Computed values

HSE06 + SOC gives free carriers (electrons) in YI3 (yttrium iodide) in R-3, no. 148 a S at carrier concentration 1e+18 cm⁻³ and T = 600 K of -757 μV K⁻¹, a S at carrier concentration 1e+19 cm⁻³ and T = 600 K of -559 μV K⁻¹, a S at carrier concentration 1e+20 cm⁻³ and T = 600 K of -360 μV K⁻¹ and a S at carrier concentration 1e+21 cm⁻³ and T = 600 K of -162 μV K⁻¹. r2SCAN + SOC gives free carriers (electrons) in Zr2La2O5Se2 in I4/mmm, no. 139 a S at carrier concentration 1e+18 cm⁻³ and T = 600 K of -650 μV K⁻¹, a S at carrier concentration 1e+19 cm⁻³ and T = 600 K of -451 μV K⁻¹, a S at carrier concentration 1e+20 cm⁻³ and T = 600 K of -254 μV K⁻¹ and a S at carrier concentration 1e+21 cm⁻³ and T = 600 K of -72 μV K⁻¹. HSE06 + SOC predicts that free carriers (electrons) in ScAgSeS in R3m, no. 160 has a S at carrier concentration 1e+18 cm⁻³ and T = 600 K of -682 μV K⁻¹, a S at carrier concentration 1e+19 cm⁻³ and T = 600 K of -484 μV K⁻¹, a S at carrier concentration 1e+20 cm⁻³ and T = 600 K of -288 μV K⁻¹ and a S at carrier concentration 1e+21 cm⁻³ and T = 600 K of -115 μV K⁻¹. HSE06 + SOC gives free carriers (electrons) in orthorhombic LuAP a S at carrier concentration 1e+18 cm⁻³ and T = 600 K of -480 μV K⁻¹, a S at carrier concentration 1e+19 cm⁻³ and T = 600 K of -286 μV K⁻¹ and a S at carrier concentration 1e+20 cm⁻³ and T = 600 K of -125 μV K⁻¹. r2SCAN + SOC gives electrons in Na2SnTeO6 in P21/c a S at carrier concentration 1e+18 cm⁻³ and T = 600 K of -492 μV K⁻¹, a S at carrier concentration 1e+19 cm⁻³ and T = 600 K of -296 μV K⁻¹ and a S at carrier concentration 1e+20 cm⁻³ and T = 600 K of -123 μV K⁻¹. r2SCAN + SOC gives free carriers (electrons) in Mg-Hf-Pd-Bi compound MgHfPd2Bi2 in I-42d, no. 122 (remark: The undoped crystal's own electrons and holes change the coefficient by 10 μV/K or more up to 10¹⁹ per cm³ at 300 K, up to 10²⁰ at 600 K and up to 10²⁰ at 900 K, and the second set's often at heavier doping and lower temperature too. Those values, of which some even have their sign reversed, hang on the overlap, and on giving electrons and holes the same relaxation time. HSE06 gives these bands no gap) a S at carrier concentration 1e+18 cm⁻³ and T = 600 K of 28 μV K⁻¹, a S at carrier concentration 1e+19 cm⁻³ and T = 600 K of 14 μV K⁻¹, a S at carrier concentration 1e+20 cm⁻³ and T = 600 K of -99 μV K⁻¹ and a S at carrier concentration 1e+21 cm⁻³ and T = 600 K of -100 μV K⁻¹. r2SCAN + SOC predicts that electrons in K3AuGe4 in Pmmn (remark: The undoped crystal's own electrons and holes change the coefficient by 10 μV/K or more up to 10¹⁹ per cm³ at 900 K, and the second set's often at heavier doping and lower temperature too. Those values hang on the gap, and on giving electrons and holes the same relaxation time. r2SCAN usually makes a gap too narrow. HSE06 gives these bands a gap of 1.13 eV) has a S at carrier concentration 1e+18 cm⁻³ and T = 600 K of -612 μV K⁻¹, a S at carrier concentration 1e+19 cm⁻³ and T = 600 K of -416 μV K⁻¹, a S at carrier concentration 1e+20 cm⁻³ and T = 600 K of -228 μV K⁻¹ and a S at carrier concentration 1e+21 cm⁻³ and T = 600 K of -71 μV K⁻¹. HSE06 + SOC gives free carriers (electrons) in CH4CsN3 (cesium guanidinate) in Pnma, no. 62 a S at carrier concentration 1e+18 cm⁻³ and T = 600 K of -746 μV K⁻¹, a S at carrier concentration 1e+19 cm⁻³ and T = 600 K of -547 μV K⁻¹, a S at carrier concentration 1e+20 cm⁻³ and T = 600 K of -348 μV K⁻¹ and a S at carrier concentration 1e+21 cm⁻³ and T = 600 K of -145 μV K⁻¹.